Simulation summary

When interstitial Cl at the MoSi2(110)/Si(001) interface (1.12 x 10^14 cm^-2) is calculated with HSE06 (remark: another sort of site lies lower; an idealized interface; the same calculation in r2SCAN failed its lab check), the relative energy of an interstitial in bulk silicon (main interface site as zero) is 2.44 eV, the E_rel of the interface interstitial vs. the main interface site is 0.00 eV, the energy difference between the Si-substitutional interface site and the main interface site (former minus latter) is -0.41 eV and the E_rel of an interstitial in the MoSi2 interior vs. the main interface site is 7.95 eV.

When rhombohedral AuInPd intermetallic (R-3m, rhombohedral) is calculated with MACE-MPA-0 (machine-learned potential), the lowest optical phonon frequency at Γ (imaginary shown as negative) is 29.24 cm^-1.

We ran r²SCAN on tetragonal Fe2PdAl3 intermetallic (P4/mmm, tetragonal) and found that its energy above hull (E_hull) is 49 meV atom⁻¹, its cohesive energy is 4.46 eV atom⁻¹ and its ρ is 6.43 g/cc.

Experiment gives Sn (α, Fd-3m) a band gap of 0.0 eV (300 K). When hexagonal Sn (P6/mmm, hexagonal) is calculated with r²SCAN+U+rVV10, the calculated band-gap energy is 0.00 eV.

When monoclinic MgZn2Cl6 (magnesium zinc chloride) (C2/m, monoclinic) is calculated with PBE0, the calculated minimum direct band gap is 6.807 eV.

When tetragonal Zr6InAl intermetallic (P4/mmm, tetragonal) is calculated with r²SCAN, the electronic DOS at the Fermi energy is 0.69 per eV per atom.

When hexagonal NbIrGa intermetallic (P-62m, hexagonal) is calculated with r²SCAN, the absorptive part of the interband relative permittivity at 0.5 eV is 18, the absorptive part of the interband relative permittivity at 0.75 eV is 23, the absorptive part of the interband relative permittivity at 1 eV is 14, the absorptive part of the interband relative permittivity at 1.25 eV is 20, the absorptive part of the interband relative permittivity at 1.5 eV is 25 and the absorptive part of the interband relative permittivity at 2 eV is 30.

When the zinc 2p3/2 core state in tetragonal Zn2SnSiAs4 (I-4, tetragonal) is calculated with HSE06, the core-level binding energy referenced to the VBM is 1018.50 eV.

When hexagonal TiCr intermetallic (P63/mmc, hexagonal) is calculated with r²SCAN, the absorptive part of the interband relative permittivity at 0.5 eV is 87, the absorptive part of the interband relative permittivity at 0.75 eV is 66, the absorptive part of the interband relative permittivity at 1 eV is 49, the absorptive part of the interband relative permittivity at 1.25 eV is 40, the absorptive part of the interband relative permittivity at 1.5 eV is 33 and the absorptive part of the interband relative permittivity at 2 eV is 27.

We ran r²SCAN0 on orthorhombic Rb3Ti3O(PO4)3(P2O7) (Pca21, orthorhombic) and found that its average volume per atom is 13.6 A^3/atom.

When orthorhombic Sr3VO6 (strontium vanadium oxide) (Cmc21, orthorhombic) is calculated with r²SCAN, the net magnetization is 0.00 Bohr magnetons per atom.

We ran r²SCAN on Ba2RhTeO6 (R-3m) and found that its EFG Vzz (Rh) is 2.78 ×10²¹ V/m² and its (Vxx − Vyy)/Vzz at the Rh site is 0.00.